[TPSS] tetragonal BaSrTa2O6 (space group P4/mmm, no. 123): unit cell volume = 135.7 Å³, number of formula units Z = 1
[r2SCAN] trigonal Zr5TiO3 (space group P31m, no. 157): cell volume (Z = 1) = 139.3 Å³